rVV10 run on C7H8N4Te (space group P21), -2% biaxial strain in the (010) plane (remark: doubtful) finished: m_e* = 4.07 m_e
r²SCAN+U run on Ba2CeMoO6 (space group I4/m) finished: m_e* = 6.30 m_e
r²SCAN+rVV10 run on Cd1 Te2 Zn1 (space group P-4m2, no. 115) finished: m_e* = 0.11 m_e
r²SCAN run on Cr2 La1 O8 Rb1 (space group P4/nnc, no. 126) finished: m_e* = 2.20 m_e
r²SCAN run on Ge1 O5 Sr3 (space group P-43m, no. 215) finished: m_e* = 0.41 m_e
r²SCAN+rVV10 run on Cu2 O7 Se2 (space group Pba2, no. 32) finished: m_e* = 1.50 m_e
HSE run on Al3PAs2 (space group P3m1) finished: m_e* = 0.37 m_e
r²SCAN+D3(BJ) run on S2 Zr1 (space group P6_3mc, no. 186) finished: m_e* = 0.71 m_e
optB88-vdW run on Ga3 P3 S3 Tl2 (space group Pm, no. 6) (remark: doubtful: the gap is so narrow that the bands may be inverted) finished: m_e* = 0.08 m_e
r²SCAN+rVV10 run on Cs2 O1 Se2 Si1 (space group C2/m, no. 12) finished: m_e* = 0.37 m_e
optB88-vdW run on Cl3 Si1 (space group R-3, no. 148), -1.6% biaxial strain in the (0001) plane (remark: doubtful) finished: m_e* = 1.37 m_e
mBEEF run on YSc3Rh4Te4 (space group P-43m) finished: m_e* = 0.23 m_e
r²SCAN+rVV10 run on AgInAl4Te8 (space group C2) finished: m_e* = 0.26 m_e
GGA-PBEsol run on Au1 Cs3 Ge4 (space group Pmmn, no. 59), +1.2% biaxial strain in the (001) plane finished: m_e* = 0.92 m_e
r²SCAN+rVV10 run on C4H10CdCl4F6N2 (space group C2/c, no. 15) finished: m_e* = 0.87 m_e
HSE run on Sc2NbVO7 (space group Cm) finished: m_e* = 1.26 m_e